With r²SCAN, we obtain for Y3GaC in Pm-3m (remark: metallic, and in good metals electrons carry most of the heat) a bulk-to-shear modulus ratio of 1.18, a vl of 5.95 km s⁻¹, a S-wave velocity VS of 3.75 km s⁻¹, a Debye sound velocity vD of 4.13 km s⁻¹, a Debye characteristic temperature of 433 K and a κph,min of 0.93 W/m·K.
With r²SCAN+rVV10, we obtain for TlAuZrSe3 in P21/m a formation energy from the elements of -0.91 eV per atom.